{"compound": "TlLu(CO3)2", "space_group": "C2/c", "method": "r2SCAN", "averaged Tl self-IFC [N/m]": 36, "averaged Lu self-IFC [N/m]": 246, "averaged C self-IFC [N/m]": 885, "averaged O self-IFC [N/m]": 391}
{"compound": "NaH2AsO4·H2O", "space_group": "P21/m", "method": "r2SCAN+rVV10", "averaged Na self-IFC [N/m]": 55, "averaged H self-IFC [N/m]": 230, "averaged As self-IFC [N/m]": 818, "averaged O self-IFC [N/m]": 376}
{"compound": "SrCaZn2F8", "space_group": "I-4", "method": "r2SCAN", "averaged Sr self-IFC [N/m]": 155, "averaged Ca self-IFC [N/m]": 132, "averaged Zn self-IFC [N/m]": 197, "averaged F self-IFC [N/m]": 103}
{"compound": "NiInF6", "space_group": "P-1", "method": "r2SCAN+U", "averaged Ni self-IFC [N/m]": 487, "averaged In self-IFC [N/m]": 311, "averaged F self-IFC [N/m]": 135}
{"compound": "Mg2Ta2VO8", "space_group": "C2/c", "method": "r2SCAN+U", "averaged Mg self-IFC [N/m]": 180, "averaged Ta self-IFC [N/m]": 581, "averaged V self-IFC [N/m]": 204, "averaged O self-IFC [N/m]": 236}
{"compound": "LiZnAsO4·H2O", "space_group": "Pna21", "method": "r2SCAN", "averaged Li self-IFC [N/m]": 81, "averaged Zn self-IFC [N/m]": 191, "averaged H self-IFC [N/m]": 281, "averaged As self-IFC [N/m]": 812, "averaged O self-IFC [N/m]": 337}
{"compound": "zinc telluride (ZnTe)", "method": "r2SCAN+rVV10", "averaged Zn self-IFC [N/m]": 88, "averaged Te self-IFC [N/m]": 127}
{"compound": "Sr6Sb2AsP", "space_group": "P21/c", "method": "r2SCAN+rVV10", "averaged Sr self-IFC [N/m]": 65, "averaged Sb self-IFC [N/m]": 58, "averaged As self-IFC [N/m]": 95, "averaged P self-IFC [N/m]": 96}